Calculations on Sc3InN4 (Pm-3m) (uniaxially strained by -2% along [111]) with MACE-MPA-0+D3(BJ) (machine-learned potential) yield an energy difference ΔE with respect to the unstrained lattice of 5.365 meV per atom and a tension-positive uniaxial stress of -7.434 GPa. With DFT-LDA, we obtain for In5As2Sb3 (Imm2) ((001) biaxial strain, ε = -3%) an energy difference ΔE with respect to the unstrained lattice of 12.88 meV per atom and a mean biaxial stress (tension positive) of -2.272 GPa. With r2SCAN meta-GGA, we obtain for KNaSrCaI6 (R3) (uniaxially strained by +2% along [11-20]) an energy difference ΔE with respect to the unstrained lattice of 0.669 meV per atom and a tension-positive uniaxial stress of 0.276 GPa. With r2SCAN meta-GGA, we obtain for Hg3ZnTe4 (Pm) (-3.6% uniaxial strain along [100], other dimensions held) an energy difference ΔE with respect to the unstrained lattice of 10.64 meV per atom and a tension-positive uniaxial stress of -2.910 GPa. With DFT (PBEsol), we obtain for LiMgH3 (R3c) (+2.25% shear strain between [11-20] and [1-100]) an energy difference ΔE with respect to the unstrained lattice of 0.472 meV per atom and a stress in shear of 0.728 GPa. With r2SCAN meta-GGA, we obtain for Pb4Cd2Te5Se (C2/m) ((001) in-plane biaxial strain of -3%, no out-of-plane cell relaxation) an energy difference ΔE with respect to the unstrained lattice of 19.14 meV per atom and a mean biaxial stress (tension positive) of -3.434 GPa. Calculations on In5GaP6 (P3m1) ((0001) biaxial strain, ε = +1%) with r2SCAN meta-GGA yield an energy difference ΔE with respect to the unstrained lattice of 2.112 meV per atom and a mean biaxial stress (tension positive) of 1.424 GPa. Calculations on zinc-blende GaN (F-43m) (uniaxially strained by -1.6% along [110]) with PET-OMat-S+D3(BJ) (machine-learned potential) yield an energy difference ΔE with respect to the unstrained lattice of 2.551 meV per atom and a tension-positive uniaxial stress of -4.567 GPa. With HSE06 hybrid DFT, we obtain for Hf2Ge (I4/mcm) ((110) biaxial strain, ε = +0.8%) an energy difference ΔE with respect to the unstrained lattice of 2.224 meV per atom and a mean biaxial stress (tension positive) of 2.142 GPa. With PET-OMAD-S+D3(BJ) (machine-learned potential), we obtain for HfSSe (P3m1) ((0001) biaxial strain, ε = +2%) an energy difference ΔE with respect to the unstrained lattice of 7.285 meV per atom and a mean biaxial stress (tension positive) of 2.678 GPa. Calculations on CsRbCaCl4 (I4mm) ((001) biaxial strain, ε = -2.4%) with DFT (PBEsol) yield an energy difference ΔE with respect to the unstrained lattice of 6.098 meV per atom and a mean biaxial stress (tension positive) of -1.290 GPa. Calculations on MgZnGeS4 (I-4) (-1.2% uniaxial strain along [110]) with r²SCAN+SOC yield an energy difference ΔE with respect to the unstrained lattice of 0.678 meV per atom and a tension-positive uniaxial stress of -0.836 GPa.